Computed values

| Formula | Space group | Functional | Remark | Lowest direct exciton binding energy [eV] | Spectral position of the lowest-energy bright exciton [eV] | Index of refraction n at a wavelength of 589 nm accounting for electron-hole attraction |
|---|---|---|---|---|---|---|
| Fr3LuF6 | #87 | HSE06+BSE | doubtful | 1.835 | 5.720 | 1.559 |